- rhombohedral InCrO3 [R-3], neutral In_Cr defect, 40-site supercell, all Δμ = 0 relative to the elemental phases: hybrid DFT (HSE06) (remark: doubtful: it includes the strain energy of another functional's geometry) formation energy 2.1 eV
- PdPt2Zn3 [P4/mmm]: PBEsol with spin–orbit coupling electron phonon coupling lambda 0.16, three lowest branches share of lambda 40 %, superconducting temperature 0.00 K, superconducting temperature anisotropic 0.00 K, Sommerfeld coefficient with phonon enhancement 3.5 mJ/(K² mol of formula units), states of both spins at Fermi level 0.22 per eV per atom
- rock-salt InAs [Fm-3m], -4.5% uniaxial strain along [110], other dimensions held: hybrid DFT (HSE06) lowest optical phonon at the zone centre (negative if imaginary) 96.32 cm⁻¹
- orthorhombic ordered HgS0.25Te0.75 [Amm2]: DFT (PBEsol) formation energy -0.1 eV per atom